Calculated properties

AgN2O6 in P2_1/c; r2SCAN+rVV10; isochoric heat capacity (50 K): 40.5 J/(mol K); isochoric heat capacity (100 K): 81.0 J/(mol K); isochoric heat capacity (200 K): 117.0 J/(mol K); isochoric heat capacity (298 K): 140.4 J/(mol K); isochoric heat capacity (600 K): 185.4 J/(mol K); isochoric heat capacity (1000 K): 207.0 J/(mol K)
LiGaGe-type ZnLiSb; r²SCAN; isochoric heat capacity (50 K): 24.9 J/(mol K); isochoric heat capacity (100 K): 50.7 J/(mol K); isochoric heat capacity (200 K): 66.9 J/(mol K); isochoric heat capacity (298 K): 71.1 J/(mol K); isochoric heat capacity (600 K): 73.8 J/(mol K); isochoric heat capacity (1000 K): 74.4 J/(mol K)
Na3Ca3AlSb4 in P63mc; r2SCAN+rVV10; isochoric heat capacity (50 K): 110 J/(mol K); isochoric heat capacity (100 K): 197 J/(mol K); isochoric heat capacity (200 K): 249 J/(mol K); isochoric heat capacity (298 K): 262 J/(mol K); isochoric heat capacity (600 K): 272 J/(mol K); isochoric heat capacity (1000 K): 273 J/(mol K)
ZnCu2Zr in Fm-3m; r²SCAN; isochoric heat capacity (50 K): 32.4 J/(mol K); isochoric heat capacity (100 K): 68.4 J/(mol K); isochoric heat capacity (200 K): 90.0 J/(mol K); isochoric heat capacity (298 K): 95.2 J/(mol K); isochoric heat capacity (600 K): 98.8 J/(mol K); isochoric heat capacity (1000 K): 99.2 J/(mol K)
Mn6Mg4BaO15 in Im-3m; r2SCAN+U; isochoric heat capacity (50 K): 52 J/(mol K); isochoric heat capacity (100 K): 156 J/(mol K); isochoric heat capacity (200 K): 374 J/(mol K); isochoric heat capacity (298 K): 491 J/(mol K); isochoric heat capacity (600 K): 603 J/(mol K); isochoric heat capacity (1000 K): 632 J/(mol K)
ZrCoP in Pnma; r²SCAN; isochoric heat capacity (50 K): 8.7 J/(mol K); isochoric heat capacity (100 K): 32.4 J/(mol K); isochoric heat capacity (200 K): 57.3 J/(mol K); isochoric heat capacity (298 K): 66.0 J/(mol K); isochoric heat capacity (600 K): 72.3 J/(mol K); isochoric heat capacity (1000 K): 73.8 J/(mol K)
YLaO3 in P2_1/m; r²SCAN; isochoric heat capacity (50 K): 19.0 J/(mol K); isochoric heat capacity (100 K): 48.0 J/(mol K); isochoric heat capacity (200 K): 86.0 J/(mol K); isochoric heat capacity (298 K): 103.0 J/(mol K); isochoric heat capacity (600 K): 118.5 J/(mol K); isochoric heat capacity (1000 K): 122.5 J/(mol K)
hexagonal GaMn3; r²SCAN; isochoric heat capacity (50 K): 24.0 J/(mol K); isochoric heat capacity (100 K): 63.2 J/(mol K); isochoric heat capacity (200 K): 88.0 J/(mol K); isochoric heat capacity (298 K): 94.4 J/(mol K); isochoric heat capacity (600 K): 98.4 J/(mol K); isochoric heat capacity (1000 K): 99.2 J/(mol K)
VFeAsO6 in P4_2nm; r2SCAN+U; isochoric heat capacity (50 K): 10.8 J/(mol K); isochoric heat capacity (100 K): 46.8 J/(mol K); isochoric heat capacity (200 K): 117.9 J/(mol K); isochoric heat capacity (298 K): 159.3 J/(mol K); isochoric heat capacity (600 K): 204.3 J/(mol K); isochoric heat capacity (1000 K): 216.9 J/(mol K)
Y3O3Se in R-3; r²SCAN; isochoric heat capacity (50 K): 25.9 J/(mol K); isochoric heat capacity (100 K): 72.8 J/(mol K); isochoric heat capacity (200 K): 126.7 J/(mol K); isochoric heat capacity (298 K): 148.4 J/(mol K); isochoric heat capacity (600 K): 167.3 J/(mol K); isochoric heat capacity (1000 K): 172.2 J/(mol K)
Hg6Si2O7 in C2/m; r²SCAN; isochoric heat capacity (50 K): 120 J/(mol K); isochoric heat capacity (100 K): 182 J/(mol K); isochoric heat capacity (200 K): 252 J/(mol K); isochoric heat capacity (298 K): 292 J/(mol K); isochoric heat capacity (600 K): 345 J/(mol K); isochoric heat capacity (1000 K): 363 J/(mol K)
kilchoanite (Ca3Si2O7); r²SCAN; isochoric heat capacity (50 K): 25 J/(mol K); isochoric heat capacity (100 K): 83 J/(mol K); isochoric heat capacity (200 K): 164 J/(mol K); isochoric heat capacity (298 K): 210 J/(mol K); isochoric heat capacity (600 K): 268 J/(mol K); isochoric heat capacity (1000 K): 287 J/(mol K) [observed: Ca3Si2O7 (P21/c): heat capacity 51.24 cal/(mol K) (298 K)]
Ir7Er4Ge6 in Im-3m; r²SCAN; isochoric heat capacity (50 K): 139 J/(mol K); isochoric heat capacity (100 K): 289 J/(mol K); isochoric heat capacity (200 K): 381 J/(mol K); isochoric heat capacity (298 K): 403 J/(mol K); isochoric heat capacity (600 K): 418 J/(mol K); isochoric heat capacity (1000 K): 422 J/(mol K)
K3PO4 in Pnma; r²SCAN; isochoric heat capacity (50 K): 45.6 J/(mol K); isochoric heat capacity (100 K): 92.8 J/(mol K); isochoric heat capacity (200 K): 132.0 J/(mol K); isochoric heat capacity (298 K): 152.8 J/(mol K); isochoric heat capacity (600 K): 181.6 J/(mol K); isochoric heat capacity (1000 K): 192.0 J/(mol K) [observed: heat capacity 164.8 J/(mol K)]
Na2AlO4H4Cl in P4/nmm; r²SCAN; isochoric heat capacity (50 K): 38 J/(mol K); isochoric heat capacity (100 K): 96 J/(mol K); isochoric heat capacity (200 K): 156 J/(mol K); isochoric heat capacity (298 K): 192 J/(mol K); isochoric heat capacity (600 K): 240 J/(mol K); isochoric heat capacity (1000 K): 260 J/(mol K)
Sr5N2Se2 in C2/m; r2SCAN+rVV10; isochoric heat capacity (50 K): 77.4 J/(mol K); isochoric heat capacity (100 K): 146.7 J/(mol K); isochoric heat capacity (200 K): 195.3 J/(mol K); isochoric heat capacity (298 K): 209.7 J/(mol K); isochoric heat capacity (600 K): 220.5 J/(mol K); isochoric heat capacity (1000 K): 223.2 J/(mol K)